Simulation summary

MgCa<sub>14</sub>Sr [#123] by DFT (r2SCAN) → modulus of rigidity 8.9 GPa, tensile modulus 22.9 GPa, Poisson's ratio (μ) 0.28, ρ<sub>calc</sub> 1.65 g/cc, bulk modulus 17.5 GPa, universal anisotropy index A^U 4.7
Ga<sub>2</sub>In<sub>2</sub>Ca [#139] by DFT (r2SCAN) → modulus of rigidity 13.0 GPa, tensile modulus 35.9 GPa, Poisson's ratio (μ) 0.38, ρ<sub>calc</sub> 5.73 g/cc, bulk modulus 51.2 GPa, universal anisotropy index A^U 7.2
Sc6AuAs2Se3 [C2/m] by DFT (r2SCAN) → modulus of rigidity 43.7 GPa, tensile modulus 112 GPa, Poisson's ratio (μ) 0.28, ρ<sub>calc</sub> 5.70 g/cc, bulk modulus 86.3 GPa, universal anisotropy index A^U 1.1
Th<sub>3</sub>Si<sub>2</sub> [#127] by DFT (r2SCAN) → modulus of rigidity 51 GPa, tensile modulus 130 GPa
BeSb<sub>2</sub> [#15] by r²SCAN+rVV10 → modulus of rigidity 37.5 GPa, tensile modulus 92.4 GPa, Poisson's ratio (μ) 0.23, ρ<sub>calc</sub> 5.41 g/cc, bulk modulus 57.3 GPa, universal anisotropy index A^U 0.31
Rh<sub>7</sub>Ca<sub>4</sub>Sb<sub>6</sub> [#229] by DFT (r2SCAN) → modulus of rigidity 64.7 GPa, tensile modulus 162 GPa, Poisson's ratio (μ) 0.25, ρ<sub>calc</sub> 8.00 g/cc, bulk modulus 108 GPa, universal anisotropy index A^U 0.06
Ru<sub>3</sub>Ba<sub>16</sub>O<sub>20</sub> [#71] by DFT (r2SCAN) → modulus of rigidity 41 GPa, tensile modulus 106 GPa
CoGdC<sub>2</sub> [#38] by DFT (r2SCAN) → modulus of rigidity 98.1 GPa, tensile modulus 248 GPa, Poisson's ratio (μ) 0.26, ρ<sub>calc</sub> 8.15 g/cc, bulk modulus 166 GPa, universal anisotropy index A^U 0.44